## Zn2NBr in #33
r2SCAN+rVV10 results
unit cell volume (Z = 4): 282.1 Å³

## MnZnCuCaSe4 in #156
r2SCAN results
conventional cell volume (Z = 3): 549.6 Å³

## Sn2AuBa2 in #12
r2SCAN results
unit-cell volume: 696.8 Å³
number of formula units Z: 4
volume per atom: 34.84 Å³

## InMgLa2N in #123
r2SCAN results
unit cell volume (Z = 1): 120.2 Å³

## SnInCu in #186
AM05 results
cell volume: 126.6 Å³
number of atoms in the cell: 6

## Hf3Pb2 in P4/mbm
r2SCAN results
volume of the unit cell: 230.9 Å³
number of atoms in the cell: 10

## NiTiZr2 in #123
r2SCAN results
unit cell volume (Z = 1): 72.57 Å³
volume per atom: 18.14 Å³

## Zn2CuCa2P3 in #194
HSE06 results
unit cell volume (16 atoms): 304.0 Å³